DFT-r2SCAN predicts that ZnMg11Y [C2/m, #12] has a volume of 23 Å³ per atom.
DFT-r2SCAN gives Ga4RhY [Pmma, #51] a field gradient Vzz (Y) of 5.10 ×10²¹ V/m², a field gradient's asymmetry (Y) of 0.65, a field gradient Vzz (Rh) of -3.31 ×10²¹ V/m² and a field gradient's asymmetry (Rh) of 0.52.
DFT-PBEsol gives Si3C [Imm2, #44] a lowest optical phonon at the zone centre (negative if imaginary) of 61.37 cm⁻¹.
DFT-r2SCAN predicts that Ca3Ga4Si2 [C2/m] has a wavelength (dip in reflectance) of 740 nm and a reflectance (dip in reflectance) of 46 %.
DFT-r2SCAN predicts that HfCoP [Pnma] has a plasma frequency of 0.95 eV, a rms Fermi velocity of 2.47 ×10⁵ m/s, a resistivity times mean free path of 149 ×10⁻¹⁶ Ω m², a lowest plasma frequency of 0.79 eV, a highest plasma frequency of 1.11 eV and a resistivity times mean free path along best axis of 107 ×10⁻¹⁶ Ω m².
r2SCAN+rVV10 predicts that InGe2SbTe5 [P3m1, #156] has a states at Fermi level with spin-orbit coupling of 0.32 per eV per atom.
DFT-r2SCAN predicts that Zn2PtLaSi [Imm2, #44] has a unscreened plasma energy of free electrons of 4.88 eV, a least unscreened plasma energy over polarisations of 4.58 eV, a lowest plasmon of 14.03 eV, a plasmonic quality −ε1/ε2 at 633 nm of 0.40, a sunlight absorbed by an opaque piece of 41 % and a daylight through a 10 nm film of 35 %.
DFT-r2SCAN gives MgGa2Te3Se [P1] (remark: signs depend on the cell's orientation) a second-harmonic coefficient (d14) of -57.8 pm/V, a second-harmonic coefficient (d32) of -16.5 pm/V, a second-harmonic coefficient (d31) of 14.1 pm/V, a second-harmonic coefficient (d13) of -11.7 pm/V, a second-harmonic coefficient (d22) of -8.47 pm/V and a second-harmonic coefficient (d11) of -7.69 pm/V.
M06-HF gives La2O2Te [I4/mmm, #139] a computed smallest direct gap of 8.026 eV.
DFT-HSE06 predicts that Tl3Cr2SbSe6 [C2/m] has a computed band gap of 0.1 eV.
r2SCAN+U gives Fe2AcTlO6 [Imm2, #44] a magnetic moment of 0.0 μB per atom.
r2SCAN+rVV10 gives Ag2SrGeTe4 [I222, #23] a sunlight absorbed by an opaque piece of 68 %, a daylight through a 10 nm film of 40 %, a width of hyperbolic range of 0.00 eV and a mean interband ε2 from 800 to 2500 nm of 1.7.